Computed values

r2SCAN gives HfCu2TeSe2 in C2/m a hull distance of 81 meV/atom, an E_coh of 4.31 eV per atom, a calculated density of 7.37 g/cm3 and a spin-orbit-corrected formation energy per atom of -0.730 eV per atom.
r2SCAN predicts that Zn2SiS4 in I-42m has a hull distance of 5 meV/atom, an E_coh of 3.66 eV per atom and a calculated density of 3.29 g/cm3.
r2SCAN gives Y12InGa7 in I4/mcm a hull distance of 0.0 meV/atom, an E_coh of 4.25 eV per atom and a calculated density of 5.41 g/cm3.
r2SCAN predicts that Nb4Ti4Ba3O21 in C2/c has a hull distance of 0.0 meV/atom, an E_coh of 6.68 eV per atom and a calculated density of 5.21 g/cm3.
r2SCAN+rVV10 gives Re3Te4Br in P-1 a hull distance of 0.0 meV/atom, an E_coh of 4.67 eV per atom, a calculated density of 9.01 g/cm3 and a spin-orbit-corrected formation energy per atom of -0.200 eV per atom.
r2SCAN+rVV10 gives Cs2Sn3Br8 in C2/m a hull distance of 69 meV/atom, an E_coh of 3.01 eV per atom, a calculated density of 4.08 g/cm3 and a spin-orbit-corrected formation energy per atom of -1.171 eV per atom.
r2SCAN+U predicts that VZnCsP6O18 in P1 has a hull distance of 0.0 meV/atom and a calculated density of 3.01 g/cm3.
r2SCAN+rVV10 predicts that In2S3 in Pbam has a hull distance of 73 meV/atom, an E_coh of 3.60 eV per atom and a calculated density of 4.53 g/cm3. In experiments on In2S3 (I41/amd), the cohesive energy is 3.45 eV per atom (heats of formation). In experiments on In2S3 (β, I41/amd), the density is 4.63 g/cm³ (300 K).
r2SCAN+U+rVV10 gives MnTl2Br5 in Cm a hull distance of 93 meV/atom, a calculated density of 5.47 g/cm3 and a spin-orbit-corrected formation energy per atom of -0.852 eV per atom.
r2SCAN+U gives PuRb3O4 in P2/c a hull distance of 0.0 meV/atom and a calculated density of 5.88 g/cm3.
r2SCAN gives AuIn2PuO8 in C2/m a hull distance of 81 meV/atom, an E_coh of 4.48 eV per atom, a calculated density of 8.24 g/cm3 and a spin-orbit-corrected formation energy per atom of -1.683 eV per atom.
r2SCAN gives WCaON2 in P1 a hull distance of 0.0 meV/atom, an E_coh of 6.09 eV per atom, a calculated density of 7.33 g/cm3 and a spin-orbit-corrected formation energy per atom of -1.580 eV per atom.
r2SCAN gives ordered FeSe1.5S0.5 in Pm a hull distance of 38 meV/atom, an E_coh of 3.64 eV per atom and a calculated density of 6.70 g/cm3.
r2SCAN gives BiLuO4 in C2/c a hull distance of 0.0 meV/atom, an E_coh of 5.17 eV per atom, a calculated density of 9.75 g/cm3 and a spin-orbit-corrected formation energy per atom of -2.099 eV per atom.
r2SCAN+U gives FeRaO3 in R3m a hull distance of 0.0 meV/atom, a calculated density of 7.91 g/cm3 and a spin-orbit-corrected formation energy per atom of -2.125 eV per atom.
r2SCAN predicts that EuScO3 in Pnma has a hull distance of 5 meV/atom, an E_coh of 6.44 eV per atom and a calculated density of 6.44 g/cm3.
r2SCAN+U+rVV10 gives MnTl2TeO6 in P-31c a hull distance of 0.0 meV/atom, a calculated density of 7.03 g/cm3 and a spin-orbit-corrected formation energy per atom of -1.312 eV per atom.
r2SCAN+rVV10 gives C4H8N10O6 in P21/c a hull distance of 386 meV/atom, an E_coh of 4.37 eV per atom and a calculated density of 1.91 g/cm3.
r2SCAN predicts that Nd2O2Se in P-3m1 (remark: 4f levels left out) has a hull distance of 0.0 meV/atom and a calculated density of 6.78 g/cm3.
r2SCAN+rVV10 predicts that In5AuSe8 in P-42m has a hull distance of 26 meV/atom, an E_coh of 3.34 eV per atom, a calculated density of 5.95 g/cm3 and a spin-orbit-corrected formation energy per atom of -0.579 eV per atom.
r2SCAN+rVV10 predicts that Hg2PbCs3Cl9 in P-3m1 has a hull distance of 7 meV/atom, an E_coh of 2.86 eV per atom, a calculated density of 4.70 g/cm3 and a spin-orbit-corrected formation energy per atom of -1.584 eV per atom.
r2SCAN+U+rVV10 predicts that CrHgCsBr6 in P312 has a hull distance of 76 meV/atom, a calculated density of 4.35 g/cm3 and a spin-orbit-corrected formation energy per atom of -1.034 eV per atom.
r2SCAN+rVV10 predicts that LaHCl2 in P63/mmc has a hull distance of 0.0 meV/atom, an E_coh of 4.46 eV per atom and a calculated density of 3.87 g/cm3.
r2SCAN predicts that Li4PtCrO6 in C2 has a hull distance of 36 meV/atom, an E_coh of 4.57 eV per atom, a calculated density of 5.88 g/cm3 and a spin-orbit-corrected formation energy per atom of -1.868 eV per atom.
r2SCAN+rVV10 predicts that PuI2F in R3m has a hull distance of 0.0 meV/atom, an E_coh of 4.25 eV per atom, a calculated density of 7.22 g/cm3 and a spin-orbit-corrected formation energy per atom of -2.339 eV per atom.
r2SCAN gives Pb3GeO5 in P21 a hull distance of 0.0 meV/atom, an E_coh of 4.42 eV per atom, a calculated density of 8.28 g/cm3 and a spin-orbit-corrected formation energy per atom of -1.384 eV per atom.
r2SCAN predicts that Sc(TeO3)Cl in Pnma has a hull distance of 0.0 meV/atom, an E_coh of 4.92 eV per atom, a calculated density of 4.09 g/cm3 and a spin-orbit-corrected formation energy per atom of -2.224 eV per atom.
r2SCAN predicts that Mn2PuCeAs2O2 in P4mm has a hull distance of 0.0 meV/atom, an E_coh of 5.19 eV per atom and a calculated density of 7.71 g/cm3.
r2SCAN gives NbRhCuGa in F-43m a hull distance of 96 meV/atom, an E_coh of 5.03 eV per atom and a calculated density of 9.48 g/cm3.
r2SCAN+rVV10 gives C13H12AgN3O3 in P-1 a hull distance of 218 meV/atom, an E_coh of 5.02 eV per atom and a calculated density of 2.00 g/cm3.
r2SCAN gives ReThCsN4 in P21/m a hull distance of 0.0 meV/atom, an E_coh of 5.68 eV per atom, a calculated density of 6.69 g/cm3 and a spin-orbit-corrected formation energy per atom of -0.906 eV per atom.
r2SCAN predicts that YSrF5 in P4/mmm has a hull distance of 59 meV/atom, an E_coh of 5.82 eV per atom and a calculated density of 4.96 g/cm3.